{"compound": "DyP5", "space_group": "P21/m", "system": "(10-1) surface, ending in P over DyP2", "method": "DFT-r2SCAN", "change in distance of the outermost P atoms from the slab midplane on relaxation [Å]": 0.23}
{"compound": "ScMn2", "space_group": "Cmcm", "system": "(110) surface, ending in Sc2Mn over 2 Mn", "method": "DFT-r2SCAN", "change in distance of the outermost Mn atoms from the slab midplane on relaxation [Å]": 0.07, "change in distance of the outermost Sc atoms from the slab midplane on relaxation [Å]": -0.09}
{"compound": "Cu2SiSeS2(010) surface", "space_group": "Imm2, #44", "system": "top layer Cu, then S", "method": "DFT-r2SCAN", "change in distance of the outermost Cu atoms from the slab midplane on relaxation [Å]": -0.59}
{"compound": "InV2O5(001) surface", "space_group": "Cmcm, #63", "system": "top layer a half layer of InO, then O", "method": "DFT-r2SCAN", "change in distance of the outermost In atoms from the slab midplane on relaxation [Å]": 0.52, "change in distance of the outermost O atoms from the slab midplane on relaxation [Å]": -0.43}
{"compound": "CaPtSi(201) surface", "space_group": "P213, #198", "system": "top layer Pt, then Pt and Si", "method": "DFT-r2SCAN", "change in distance of the outermost Pt atoms from the slab midplane on relaxation [Å]": -0.83}
{"compound": "Sc2NiGeSi(010) surface", "space_group": "C2/m, #12", "system": "top layer Sc2NiGeSi, then Sc2NiGeSi", "method": "DFT-r2SCAN", "change in distance of the outermost Si atoms from the slab midplane on relaxation [Å]": 0.16, "change in distance of the outermost Sc atoms from the slab midplane on relaxation [Å]": -0.07, "change in distance of the outermost Ge atoms from the slab midplane on relaxation [Å]": -0.01, "change in distance of the outermost Ni atoms from the slab midplane on relaxation [Å]": -0.20}
{"compound": "MgInGaF6(0001) surface", "space_group": "P312, #149", "system": "top layer a half layer of In, then 3 F", "method": "DFT-r2SCAN", "change in distance of the outermost In atoms from the slab midplane on relaxation [Å]": -0.43}
{"compound": "α-copper(II) iodate(001) surface", "system": "top layer I, then O and O", "method": "DFT-r2SCAN", "change in distance of the outermost I atoms from the slab midplane on relaxation [Å]": 0.57}
{"compound": "Ti2P(10-10) surface", "space_group": "P-62m, #189", "system": "top layer Ti, then P, Ti and Ti2P", "method": "DFT-r2SCAN", "change in distance of the outermost Ti atoms from the slab midplane on relaxation [Å]": -0.22}
{"compound": "Ga4Al5", "space_group": "Cmmm", "system": "(110) surface, ending in GaAl2 over Ga", "method": "DFT-r2SCAN", "change in distance of the outermost Ga atoms from the slab midplane on relaxation [Å]": 0.12, "change in distance of the outermost Al atoms from the slab midplane on relaxation [Å]": -0.04}
{"compound": "Nb5S2(001) surface", "space_group": "I4/mmm, #139", "system": "top layer S, then Nb", "method": "r²SCAN+rVV10", "change in distance of the outermost S atoms from the slab midplane on relaxation [Å]": 0.01}
{"compound": "lanthanum diselenide(100) surface", "space_group": "P21/c, #14", "system": "top layer Se, then La", "method": "r²SCAN+rVV10", "change in distance of the outermost Se atoms from the slab midplane on relaxation [Å]": 0.07}
{"compound": "YCuAs2", "space_group": "P4/nmm", "system": "(100) surface, ending in YCuAs2 over YCuAs2", "method": "DFT-r2SCAN", "change in distance of the outermost Y atoms from the slab midplane on relaxation [Å]": -0.23, "change in distance of the outermost Cu atoms from the slab midplane on relaxation [Å]": -0.36}
{"compound": "La3AlO(111) surface", "space_group": "Pm-3m, #221", "system": "top layer a half layer of O, then La3Al", "method": "r²SCAN+rVV10", "change in distance of the outermost O atoms from the slab midplane on relaxation [Å]": -0.40}
{"compound": "CoAl3", "space_group": "Pnma", "system": "(100) surface, ending in Al over Co", "method": "DFT-r2SCAN", "change in distance of the outermost Al atoms from the slab midplane on relaxation [Å]": -0.21}
{"compound": "AgAlO2", "space_group": "P63/mmc", "system": "(10-10) surface, ending in AgO2 over 2 Al", "method": "DFT-r2SCAN", "change in distance of the outermost Ag atoms from the slab midplane on relaxation [Å]": 0.13, "change in distance of the outermost O atoms from the slab midplane on relaxation [Å]": -0.05}
{"compound": "Sr3Al2Bi4", "space_group": "C2/c", "system": "(10-1) surface, ending in AlBi over Sr", "method": "r²SCAN+rVV10", "change in distance of the outermost Bi atoms from the slab midplane on relaxation [Å]": -0.24, "change in distance of the outermost Al atoms from the slab midplane on relaxation [Å]": -1.42}
{"compound": "RbScCr2O8(0001) surface", "space_group": "P-3m1, #164", "system": "top layer a half layer of Rb, then O", "method": "DFT-r2SCAN", "change in distance of the outermost Rb atoms from the slab midplane on relaxation [Å]": -0.22}
{"compound": "FeNi(100) surface", "space_group": "C2/m, #12", "system": "top layer FeNi, then FeNi", "method": "DFT-r2SCAN", "change in distance of the outermost Fe atoms from the slab midplane on relaxation [Å]": 0.02, "change in distance of the outermost Ni atoms from the slab midplane on relaxation [Å]": -0.07}
{"compound": "TiPtGa(10-12) surface", "space_group": "P63/mmc, #194", "system": "top layer PtGa, then 2 Ti", "method": "DFT-r2SCAN", "change in distance of the outermost Pt atoms from the slab midplane on relaxation [Å]": -0.31, "change in distance of the outermost Ga atoms from the slab midplane on relaxation [Å]": -0.01}
{"compound": "Ba2Cu(BO3)2(001) surface", "space_group": "C2/m, #12", "system": "top layer Ba, then 2 O", "method": "DFT-r2SCAN", "change in distance of the outermost Ba atoms from the slab midplane on relaxation [Å]": -0.07}
{"compound": "BaPtGa", "space_group": "P213", "system": "(100) surface, ending in BaGa over Pt", "method": "DFT-r2SCAN", "change in distance of the outermost Ga atoms from the slab midplane on relaxation [Å]": -0.11, "change in distance of the outermost Ba atoms from the slab midplane on relaxation [Å]": -0.07}
{"compound": "YGe2(110) surface", "space_group": "Cmcm, #63", "system": "top layer Ge, then Ge and Y", "method": "DFT-r2SCAN", "change in distance of the outermost Ge atoms from the slab midplane on relaxation [Å]": -0.52}
{"compound": "Ca2GaRuO6(10-1) surface", "space_group": "P21/c, #14", "system": "top layer a half layer of O, then a half layer of O and O", "method": "DFT-r2SCAN", "change in distance of the outermost O atoms from the slab midplane on relaxation [Å]": -0.16}